Computed values

DFT-r2SCAN run on antiperovskite Er3AlC (remark: 4f moments left out) finished: magnetic moment = 0.00 μB/formula unit
r²SCAN+rVV10 run on Cs4Ag2Te3 (Pm) finished: magnetic moment = 0.00 μB/formula unit
r²SCAN+rVV10 run on Pb2As2Te5 (P-3m1) finished: net moment m per formula unit = 0.00 μ_B
DFT-r2SCAN run on KAlSe2 (I-42d) finished: total magnetic moment per formula unit = 0.00 μB